- antiperovskite Mg₃BiN, at a temperature of 300 K: r2SCAN 50% thermal conductivity accumulation frequency at 100 nm grain size 92 1/cm, 90% thermal conductivity accumulation frequency at 100 nm grain size 312 1/cm
- Sn_Si substitutional impurity at the WSi₂(110)∥Si(001) interface, at a coverage of 0.56 × 10¹⁴ atoms cm⁻²: r2SCAN (remark: an idealized interface; this method failed its lab check) segregation energy from bulk Si -0.45 eV, interface segregation energy with respect to a bulk-like site in WSi₂ -2.19 eV, ΔSBH for electrons (doped − undoped) -0.02 eV
- C₉H₇AgN₂ (P2₁), hydrogen vacancy, on the 2a site, fractional coordinates 0.45, 0.34, 0.78: r2SCAN+rVV10 with HSE06 band edges (0/−) level relative to the valence band maximum 2.87 eV, (0/−) level's depth below the conduction band minimum 0.90 eV
- pseudowollastonite-type barium metagermanate (C2/c), aluminum-for-germanium substitution, 4e site (0, 0.83, 0.25): HSE06 (+/0) level relative to the valence band maximum 1.02 eV, (+/0) level's depth below the conduction band minimum 4.39 eV, (0/−) level relative to the valence band maximum 1.37 eV, (0/−) level's depth below the conduction band minimum 4.05 eV